{"compound": "TaCoNiRh intermetallic", "space_group": "#47", "method": "r²SCAN with spin–orbit coupling", "spin magnetisation [T]": 0.19}